{"formula": "intermetallic LaRhZn3", "sg": "P21/m", "xc": "r2SCAN", "mean atoms-in-molecules (AIM) basin volume for La [Å^3]": 21.1, "mean atoms-in-molecules (AIM) basin volume for Rh [Å^3]": 21.3, "mean atoms-in-molecules (AIM) basin volume for Zn [Å^3]": 16.2}
{"formula": "Rh2FeSn", "sg": "I4/mmm", "case": "(001) surface, ending in half a plane of FeSn over 2 Rh", "xc": "r2SCAN", "γ_surf [J m-2]": 2.0}
{"formula": "h-YInO3", "case": "manganese substitutional on indium, growth conditions most conducive to defect formation", "xc": "r2SCAN with HSE06 band edges", "remark": "further charges may be stable", "energy of formation for net charge -1 with the electron chemical potential at the VBM [eV]": 3.33}
{"formula": "NbAs (001)/Bi2GeO5 (100) interface", "xc": "r2SCAN+rVV10 with HSE06 band edges", "remark": "this method failed a lab check: a barrier's change between two metals on one substrate", "n-type Schottky barrier [eV]": 0.958, "p-type Schottky barrier [eV]": 2.57}
{"formula": "SrBiSb2", "sg": "P4/mmm", "xc": "r2SCAN+rVV10", "CIE 1976 lightness": 90, "a* value": 2, "color parameter b*": 3, "CIELAB chroma": 3}
{"formula": "AmAsO4", "sg": "I41/a", "case": "at a temperature of 300 K", "xc": "r2SCAN", "lattice thermal conductivity along the a axis [W m-1 K-1]": 7.4, "κ_lat (b axis) [W m-1 K-1]": 7.4, "lattice part of the thermal conductivity along c [W m-1 K-1]": 6.0}
{"formula": "C13H14Cl2N2Pb", "sg": "P21/m", "case": "(011) surface, ending in Cl over PbH, H, C, CH, H, NCl, C2N and CH, from the bulk band edges", "xc": "HSE06", "E_vac − E_VBM [eV]": 6.8}
{"formula": "lead bismuth sulfide (PbBi2S4)", "sg": "Pnma", "xc": "PBE", "remark": "it relaxed far from the starting structure", "ΔHf [eV/atom]": -0.4}
{"formula": "AgAuSnO2", "sg": "C2/c", "xc": "SCAN+rVV10", "effective mass of electrons [m0]": 0.42}
{"formula": "iron scandium oxide (FeSc3O6)", "sg": "R3", "xc": "r2SCAN+U", "ΔHf [eV/atom]": -3.3}
{"formula": "vanadium titanium tungsten silicide (VTiWSi6)", "sg": "P2", "case": "lattice fixed to that of ZrTiWSi6", "xc": "SCAN", "electronic DOS in a window of about ±0.2 eV centered on the Fermi energy [states/eV per atom]": 0.399}
{"formula": "intermetallic HfPtZn11", "sg": "C2/m", "xc": "r2SCAN", "electron occupation of the 5d subshell per hafnium atom": 3.8, "Hf 5d-band center vs. EF (occupied states) [eV]": -2.04, "electron occupation of the 5d subshell per platinum atom": 9.3, "Pt 5d-band center vs. EF (occupied states) [eV]": -3.91, "electron occupation of the 3d subshell per zinc atom": 10, "Zn 3d-band center vs. EF (occupied states) [eV]": -7.78}
{"formula": "calcium silver nickel fluoride (CaAg2NiF6)", "sg": "Pmmn", "xc": "r2SCAN+U", "electron occupation of the 4d subshell per silver atom": 10, "centre of gravity of the occupied Ag 4d states with respect to the top of the valence band [eV]": -0.65, "electron occupation of the 3d subshell per nickel atom": 8.1, "centre of gravity of the occupied Ni 3d states with respect to the top of the valence band [eV]": -1.54, "electron occupation of the 2p subshell per fluorine atom": 5.7, "centre of gravity of the occupied F 2p states with respect to the top of the valence band [eV]": -3.01}
{"formula": "NaHg2AlS4", "sg": "I-42m", "xc": "HSE06", "ρ [g cm⁻³]": 4.945, "mean nearest-neighbour distance [Å]": 2.392, "length of lattice vector a [Å]": 6.074, "cell length c [Å]": 10.55, "average nearest-neighbor distance at the 4-coordinate Na site [Å]": 2.720}
{"formula": "CuPN2", "sg": "I-42d", "xc": "r2SCAN", "theoretical direct band gap [eV]": 2.420}
{"formula": "Ta2Nb3", "sg": "Fmmm", "xc": "rev-vdW-DF2", "ΔHf [eV/atom]": 0.0}